Computed values

FeAlF5 (Immm) by r²SCAN+U -> volume of the unit cell (Z = 2) 165.3 Å³
AsCa2I (R-3m) by PET-OMAD-S (machine-learned potential) -> cell volume V (hexagonal axes) 357.4 Å³, number of atoms in the cell 12
Hf2VW3 (P4/mmm) by HSE06 -> conventional cell volume 102.7 Å³, number of atoms in the cell 6
CaNbO2 (R-3m) by r²SCAN -> volume of the conventional unit cell (hexagonal axes) 141.7 Å³, number of atoms in the cell 12
Hg3Te2 (P-3m1) by r²SCAN -> unit-cell volume (20 atoms) 669.2 Å³
AlAu2GaSe4 (I222) by PBEsol+D3 -> cell volume 350.8 Å³, number of formula units Z 2
B1 AsIn by rSCAN -> unit cell volume 183.7 Å³, number of atoms in the cell 8, volume per atom 22.96 Å³
S2Si (P21/c) by r²SCAN+rVV10 -> cell volume V 1170 Å³, number of atoms in the cell 48
KAg2PSeS3 (Cm) by r²SCAN -> conventional cell volume (Z = 2) 376.2 Å³
pyrochlore O7Sm2Ti2 by PBEsol -> conventional cell volume 1057 Å³, number of formula units Z 8
NaInTe2 (I4/mcm) by revTPSS -> unit cell volume 490.9 Å³, number of atoms in the cell 16
Ta2VN5 (C2/m) by r²SCAN -> conventional cell volume (32 atoms) 391.7 Å³
AlAs5GaIn3 (Cm) by PBE -> unit cell volume 541.5 Å³, number of formula units Z 2
Sr2ZnNAs (P21/m) by PET-OMat-S (machine-learned potential) -> unit cell volume (Z = 2) 231.9 Å³
FeRhZr4 (I422) by PBEsol -> cell volume V 225.0 Å³, number of formula units Z 2, volume per atom 18.75 Å³
Ag2Cl6CsSb (R3) by r²SCAN+rVV10 -> conventional cell volume (hexagonal axes, 30 atoms) 841.8 Å³
Hf8Ti16O47Te (Cm) by r²SCAN -> volume of the unit cell (144 atoms) 1672 Å³, volume per atom 11.61 Å³
AsAuPb (P213) by r²SCAN+SOC -> volume of the unit cell 282.4 Å³, number of formula units Z 4
Co2MoNi (I-4m2) by EAM (force field) -> unit cell volume (8 atoms) 97.29 Å³
Sr15SnNb8O24N8 (Cm) by r²SCAN -> volume of the conventional unit cell 1668 Å³, number of atoms in the cell 112
Ca2O6TiW (P21/c) by r²SCAN+U -> cell volume V (Z = 2) 232.4 Å³, volume per atom 11.62 Å³
Ag2CdSnTe2Se2 (P1) by r²SCAN+rVV10 -> unit-cell volume (8 atoms) 242.4 Å³
AgAsF6 (R-3) by r²SCAN+rVV10 -> unit cell volume (hexagonal axes) 318.2 Å³, number of formula units Z 3
PbSSeSn (Pm) by rev-vdW-DF2 -> unit-cell volume 214.7 Å³, number of formula units Z 2